* orthorhombic Bi(SeO₃)Br in P2₁2₁2₁: r2SCAN Vzz(Bi) -19.4 ×10²¹ V/m², asymmetry parameter η of the Bi EFG tensor 0.42, absolute value of eQV_zz/h at the bismuth nucleus 198 MHz, highest-frequency Bi NQR line 32.5 MHz, Vzz(Se) -35.4 ×10²¹ V/m², asymmetry parameter η of the Se EFG tensor 0.07
* TiCu2 in Cmcm, at 600 K: r2SCAN median mean free path Λ of thermal energy carriers 4.9 nm, median velocity of the phonons responsible for heat conduction 2.4 km/s, median phonon lifetime (heat-carrying modes) 2.0 ps
* NaCl-type BaPo, temperature: 300: r2SCAN phonon thermal conductivity κph in the direction where it is highest, from the Boltzmann equation with r2SCAN at 300 K 5.58 W/m·K, isotope-pure κph at T = 300 K, averaged over directions (BTE, r2SCAN) 5.59 W/m·K, Γ_4ph/Γ_total of heat-carrying phonons at 300 K (r2SCAN, BTE) 19.0 %, MFP below which phonons contribute 50% of κ_lat at 300 K (r²SCAN, BTE) 31.0 nm, lattice thermal conductivity along the a axis at 300 K from the Boltzmann transport equation with r2SCAN 5.58 W/m·K, phonon thermal conductivity along b at 300 K from r²SCAN Boltzmann transport calculations 5.58 W/m·K
* SrAuAs in P63/mmc: r2SCAN real relative permittivity (n² − k²) at 633 nm 18, imaginary part of the dielectric constant at a wavelength of 633 nm 6.9